Cs₂CaI₃Cl [Immm] by WC (remark: doubtful: the cell and its end members may not have kept one structure) → energy of mixing from Cs2CaI4 and Cs2CaCl4 in the I4/mmm structure -13.22 meV/atom